Simulation summary

- Ti2Ta2NbB6 [Cmmm]: DFT (r2SCAN) colour CIELAB (L*) 75, colour CIELAB (a*) 2, colour CIELAB (b*) 4, colour CIELAB (C*) 4
- W13Nb3 [Amm2]: DFT (r2SCAN) colour CIELAB (L*) 79, colour CIELAB (a*) 1, colour CIELAB (b*) 3, colour CIELAB (C*) 3